Calculated properties

Ca₄(CN₂)N₂ (Pnma, No. 62), nitrogen interstitial, in the growth that favours it most
functional: r2SCAN with HSE06 band edges
formation energy with Fermi level in mid gap: 1.78 eV

Ba₂TiGeO₆ (Pm3̄m, No. 221)
functional: r2SCAN+rVV10
bulk modulus: 184 GPa

Cs₂Au₂P₂S₆ (C2/m, No. 12)
functional: r2SCAN+rVV10
mean Bader charge (Cs): 0.83 e
mean Bader charge (Au): 0.10 e
mean Bader charge (P): 1.29 e
mean Bader charge (S): -0.74 e

K₂HgSiTe₄ (I4̄2m, No. 121), -0.75% uniaxial strain along [001]
functional: DFT (PBEsol)
calculated smallest direct gap: 0.739 eV

Zr₂NiRuSb₂ (zirconium nickel ruthenium antimonide) (I4̄2d, No. 122), electrons as charge carriers
functional: r2SCAN + spin-orbit coupling
remark: The undoped crystal's own electrons and holes change the coefficient by 10 μV/K or more up to 10¹⁸ per cm³ at 600 K and up to 10¹⁹ at 900 K, and the second set's often at heavier doping and lower temperature too. Those values hang on the gap, and on giving electrons and holes the same relaxation time. HSE06 gives these bands a gap of 0.83 eV
Seebeck coefficient at 900 K (doping 1e+18 per cm³): -157 μV/K
Seebeck coefficient at 900 K (doping 1e+19 per cm³): -374 μV/K
Seebeck coefficient at 900 K (doping 1e+20 per cm³): -274 μV/K
Seebeck coefficient at 900 K (doping 1e+21 per cm³): -106 μV/K

ErPt3 (Pm-3m)
functional: B3LYP
lattice constant a: 4.138 Å
experiment: a = 4.05 Å (ordered Cu3Au type)

Mg₃CuAl₃Ge₂ (magnesium copper aluminum germanide) (P6̄2m, No. 189)
functional: PET-MAD-S 1.6 (machine-learned potential)
elastic constant C44: 33.75 GPa
Poisson's ratio (Hill average): 0.283
longitudinal speed of sound in a polycrystal: 5.436 km/s
transverse speed of sound in a polycrystal: 2.988 km/s
elastic Debye temperature: 383.8 K

ZnMnWO₆ (zinc manganese tungsten oxide) (P4₂nm, No. 102), at 600 K
functional: r2SCAN+U
median free path (heat carriers): 20 nm
median speed (heat carriers): 3.4 km/s
median lifetime (heat carriers): 5.6 ps

Pd(NH3)2(NO2)2 (P-1)
functional: r2SCAN+rVV10
electron mass (at 10° from a): 1.1 m_e
electron mass (at 6° from the normal to the ab plane): 2.2 m_e
electron mass (at 9° from the normal to the ac plane): 4.6 m_e

stillwellite-type PbBPO₅, holes in the valence band
functional: HSE06 + spin-orbit coupling
Seebeck coefficient at 900 K (doping 1e+18 per cm³): 829 μV/K
Seebeck coefficient at 900 K (doping 1e+19 per cm³): 631 μV/K
Seebeck coefficient at 900 K (doping 1e+20 per cm³): 432 μV/K
Seebeck coefficient at 900 K (doping 1e+21 per cm³): 236 μV/K

hexagonal Mo₂GaC(0001) on orthorhombic GeAsSe(001)
functional: r2SCAN+rVV10
shortest distance across: 2.48 Å
interface dipole: -0.11 eV

La₂Pd intermetallic (Pnma, No. 62)
functional: DFT (r2SCAN)
resistivity times mean free path along worst axis: 31.3 ×10⁻¹⁶ Ω m²

Pbcn Mo2C(010) on P63mc ZnO(10-10)
functional: r2SCAN+rVV10 with HSE06 band edges
remark: this method failed a lab check: a barrier's change between two metals on one substrate
electron barrier: -0.10 eV
hole barrier: 2.62 eV

CH₂N₄O (P4₁2₁2, No. 92)
functional: r2SCAN+rVV10
calculated band gap: 4.76 eV

Ta₂S (tantalum sulfide) (Pbcm, No. 57), S 2p, reference: 2H-TaS2, in space group 194
functional: DFT (r2SCAN)
binding energy from the Fermi level: 162.62 eV
binding energy shift: 1.81 eV
initial state part of the shift: 1.67 eV
screening part of the shift: 0.14 eV

In₃AlF₆ (indium aluminum fluoride) (Fmmm, No. 69), holes in the valence band
functional: HSE06 + spin-orbit coupling
Seebeck coefficient at 900 K (doping 1e+18 per cm³): 672 μV/K
Seebeck coefficient at 900 K (doping 1e+19 per cm³): 474 μV/K
Seebeck coefficient at 900 K (doping 1e+20 per cm³): 277 μV/K
Seebeck coefficient at 900 K (doping 1e+21 per cm³): 106 μV/K

Co₉S₈ (cobalt sulfide) (Fm3̄m, No. 225)
functional: DFT (r2SCAN)
shear modulus: 72.1 GPa
Young's modulus: 179 GPa
Poisson ratio: 0.24
density: 5.68 g/cm³
hydrostatic bulk modulus: 116 GPa
universal anisotropy index: 0.03
experiment: density 5.321 g/cm³ (pycnometry)

Co₅NiGeSi (P2₁/m, No. 11), (001) face, slab: large
functional: DFT (r2SCAN)
adsorption energy of O by r2SCAN: 0.21 eV

amorphous Si42Al40Zr18 oxide
functional: r2SCAN+rVV10
remark: a learned potential made the glass; this method failed its lab check; its conductivities tend to be low
Allen-Feldman thermal conductivity at 300 K: 0.885 W/(m K)
thermal diffusivity at 300 K: 0.440 mm²/s

Ag4Au3 (Immm)
functional: DFT (r2SCAN)
permittivity at 633 nm (ε1): -16
permittivity at 633 nm (ε2): 2.3

alpha-KYW₂O₈
functional: DFT (r2SCAN)
elastic constant (C11): 135 GPa
elastic constant (C12): 62.1 GPa
elastic constant (C13): 77.0 GPa
elastic constant (C22): 177 GPa
elastic constant (C23): 90.6 GPa
elastic constant (C33): 172 GPa

Sc₃AuN (scandium gold nitride) (Pm3̄m, No. 221)
functional: DFT (r2SCAN)
interband ε2 (0.5 eV): 47
interband ε2 (0.75 eV): 17
interband ε2 (1 eV): 13
interband ε2 (1.25 eV): 12
interband ε2 (1.5 eV): 11
interband ε2 (2 eV): 14

MgFeAs₂O₇ (P2₁/c, No. 14)
functional: r2SCAN+U
nearest neighbours (As–O): 1.66 Å
nearest neighbours (Fe–O): 1.97 Å
nearest neighbours (Mg–O): 2.06 Å

YMn₂In intermetallic (R3m, No. 160)
functional: MACE-MPA-0 (machine-learned potential)
bulk modulus: 79 GPa